1. SiO2 (space group Ia-3d): r2SCAN volume of the conventional unit cell 2480 Å³, number of atoms in the cell 144
2. Al2YZn2 (space group I4/mmm): r2SCAN unit cell volume 181.4 Å³, number of atoms in the cell 10, volume per atom 18.14 Å³
3. IrTaTe (space group F-43m): r2SCAN volume of the unit cell (Z = 4) 250.2 Å³
4. Sc2Zn (space group Cmcm): vdW-DF-cx unit cell volume 236.4 Å³, number of formula units Z 4
5. GeNi (space group P6_3/mmc): MS2 cell volume (Z = 2) 54.09 Å³
6. Al3IrMo3Ru (space group P3m1): BLYP volume of the conventional unit cell 131.7 Å³, number of atoms in the cell 8
7. Cd3Dy (space group I4/mmm): PBEsol conventional cell volume (8 atoms) 177.2 Å³
8. Sc2Zr4Sn3C3 (space group C2/c): r2SCAN conventional cell volume 869.3 Å³, number of formula units Z 4, volume per atom 18.11 Å³